Formula  Symmetry  Case  Method  Remark  Result
K₂Ba(SO₄)₂  R3̄m, no. 166  -  r2SCAN  -  distance to the next valence band 0.00 eV
BaSnCuSe₃  P2₁/m, no. 11  (010) in-plane biaxial strain of +2%  BEEF-vdW  -  density of states within about 0.4 eV of the Fermi level 0.488 states/eV per atom
Ra₃CaSn₂O₆  P3̄m1, no. 164  -  r2SCAN  -  volume 20.2 Å³/atom
BaSn₂O₃  C2/c, no. 15  free holes  HSE06 + spin-orbit coupling  -  Seebeck coefficient at 300 K (doping 1e+18 per cm³) 544 μV/K; Seebeck coefficient at 300 K (doping 1e+19 per cm³) 346 μV/K; Seebeck coefficient at 300 K (doping 1e+20 per cm³) 155 μV/K; Seebeck coefficient at 300 K (doping 1e+21 per cm³) 32 μV/K
LaYMg14  P-6m2  -  r2SCAN  -  field gradient Vzz (La) 4.74 ×10²¹ V/m²; field gradient's asymmetry (La) 0.00; quadrupole coupling size (La) 23.6 MHz; highest NQR line (La) 5.06 MHz; field gradient Vzz (Y) 3.50 ×10²¹ V/m²; field gradient's asymmetry (Y) 0.00
Ba₆Bi₂PSe  P2₁/c, no. 14  -  r²SCAN+rVV10  -  states at the Fermi level 0.36 per eV per atom
Gd4Hf3O12  P-1  -  r2SCAN  -  electron mass (at 11° from [01−1]) 1.6 m_e; electron mass (at 21° from the normal to the ac plane) 2.0 m_e; electron mass (at 12° from the normal to the bc plane) 3.4 m_e
Ba₂CaGeTe₄  P2/m, no. 10  -  r2SCAN  without LO-TO splitting  top optical phonon 180 cm-1
HgSb₂Se₂Cl₂  C2/m, no. 12  (001) in-plane biaxial strain of +0.8%  optB88-vdW  -  energy relative to the unstrained cell 0.495 meV/atom; mean in-plane stress, positive in tension 0.344 GPa
La₃Rh₂Ge₃  Cmcm, no. 63  -  r2SCAN  -  shear modulus 22.7 GPa; Young's modulus 62.2 GPa; Poisson ratio 0.37; density 7.58 g/cm³; hydrostatic bulk modulus 76.5 GPa; universal anisotropy index 0.67
MgGe₃O₆  P312, no. 149  -  r2SCAN  -  net moment 0.00 μB/atom
KGd₂NbO₆  C2/m, no. 12  -  r2SCAN  -  electrons per atom (filled shells, K 3p) 5.9; band centre from the valence band top (filled shells, K 3p) -12.00 eV; electrons per atom (filled shells, Gd 5d) 1.2; band centre from the valence band top (filled shells, Gd 5d) -2.53 eV; electrons per atom (filled shells, Gd 4f) 7.1; band centre from the valence band top (filled shells, Gd 4f) -2.25 eV